First-principles data

Compound & Space group & Case & Method & Remark & Result \\
\hline
MgCd4S5 & I-4 & ion: Mn2+, site: Cd & r²SCAN+U, scaled to measurement & - & Eem(Mn²⁺) from r²SCAN+U 2.287 eV \\
CuTaO3 & C2/m & - & Boltzmann equation in r²SCAN+U & - & proportion of κ_lat due to intermode phonon tunnelling at 300 K (Boltzmann transport, r²SCAN+U) 10.00 %; lattice thermal conductivity anisotropy κ_max/κ_min at 300 K (r2SCAN+U, BTE) 2.82; lowest directional κL at 300 K (r2SCAN+U, phonon BTE) 1.81 W/mK; mean fractional linewidth ⟨Γ/ω⟩ at T = 300 K from the r2SCAN+U phonon Boltzmann equation 2.90 %; average lattice thermal conductivity at 300 K (r2SCAN+U) 3.10 W/mK \\
TlGeGaF6 & P3 & on the lattice of TlSnGaF6 & HSE06+BSE & - & binding energy of the lowest zero-momentum exciton 1.160 eV; excitation energy of the lowest-lying bright excitonic state 4.596 eV; n(589 nm) with excitonic effects 1.843 \\
Sr8AuSb5 & I-4 & - & r²SCAN+rVV10 & - & energy separation ΔE to the next valence band 0.00 eV \\
Bi25FeO39 & R3 & - & r²SCAN+U & - & me* (∥ ab) 0.93 m0; c-axis electron effective mass 0.85 m0 \\
V8Zn & I4/mmm & (101) surface, ending in 3 V over V2Zn & DFT-r2SCAN & - & surface energy γ 2.42 J/m² \\
RbGeBr2Cl & P4/mmm & - & r²SCAN+rVV10 & - & average volume per atom 30.9 Å^3/atom \\
La8AgZn2 & C2/m & - & DFT-r2SCAN & - & density of states at the Fermi level 0.87 per eV per atom \\
AgSbTe & C2/m & - & r²SCAN+rVV10 & - & ε2^inter(3 eV) 20; ε2^inter(5 eV) 7.0 \\
La3YS6 & P3m1 & (11-20) plane strained biaxially by -1.5% & DFT-HSE06 & - & calculated smallest direct gap 2.980 eV \\
NiSeO4 & Cmcm & - & r²SCAN+U & - & elastic shear modulus 49 GPa; tensile modulus 124 GPa \\
YCu5S4 & P-1 & - & r²SCAN+rVV10 & - & formation energy from the elements -0.76 eV atom⁻¹ \\
Na3Tl3CoF8 & R-3m & - & r²SCAN+U & - & magnitude of ms(Co) with SOC 2.65 Bohr magnetons; net spin moment with SOC 3.00 μB per formula unit \\
Ge6SSeTe4 & P3m1 & P_{S} defect, substitution level 1/4 & DFT-HSE06 & doubtful: it includes the strain energy of another functional's geometry & substitution energy E_sub 0.88 eV \\
AgBSe2 & I-42d & As_{Se} defect & DFT-HSE06 & - & (-/0) level relative to the valence band maximum 0.96 eV; (-/0) level's depth below the conduction band minimum 1.66 eV \\
CdZnGe2P4 & I-4 & N_{i} defect & the study of a defect (r²SCAN, against HSE06's band edges) & - & E_f(defect) at EF = (EV + EC)/2 for the most favorable chemical potentials 2.98 eV; energy to form the interstitial from its elemental reservoir at a mid-gap Fermi level 1.95 eV \\
amorphous Ta52Nb41Ge7 oxide & - & - & r²SCAN+rVV10 & a learned potential made the glass & clamped-ion relative permittivity 4.17; εs 20.1 \\
BaEu2I6 & P-31m & - & r²SCAN+rVV10 & - & splitting between the top valence band and the next same-spin band 0.00 eV; depth of the opposite-spin valence-band top below the VBM 2.69 eV \\
Pa & I4/mmm & - & DFT-r2SCAN & - & density of states at the Fermi level 2.16 per eV per atom \\
Li2PbSiSeS3 & Cm & - & DFT-r2SCAN & - & average atomic basin volume of lithium from Bader analysis 3.9 Å³; average atomic basin volume of lead from Bader analysis 25.2 Å³; average atomic basin volume of silicon from Bader analysis 6.1 Å³; average atomic basin volume of selenium from Bader analysis 35.4 Å³; average atomic basin volume of sulfur from Bader analysis 31.7 Å³ \\
Ca2MgPd2 & Immm & - & DFT-r2SCAN & - & single-axis rms displacement u_rms (Ca, 0 K) 0.055 angstrom; single-axis rms displacement u_rms (Mg, 0 K) 0.060 angstrom; single-axis rms displacement u_rms (Pd, 0 K) 0.044 angstrom \\
BaMgAgGa & R3m & +1.2% axial strain in the [0001] direction & N12 & - & density of states within about 0.2 eV of the Fermi energy 0.722 states/eV per atom; Fermi velocity averaged over the Fermi surface 3.565 10⁵ m/s; uniaxial stress σ (positive in tension) 0.482 GPa \\
Hf2Ti3Fe2 & C2/m & - & DFT-r2SCAN & - & 5d orbital population per Hf atom (occupied states) 3.2; hafnium 5d band centre (filled states only, Fermi level at zero) -1.77 eV; 3d orbital population per Ti atom (occupied states) 2.9; titanium 3d band centre (filled states only, Fermi level at zero) -1.59 eV; 3d orbital population per Fe atom (occupied states) 6.9; iron 3d band centre (filled states only, Fermi level at zero) -1.93 eV \\
CoSb2S2O4F12 & P-1 & (010) surface, outermost layer F, subsurface F and S & r²SCAN+U+rVV10 & - & magnetization integrated within the sphere around each topmost Co atom 2.65 Bohr magnetons \\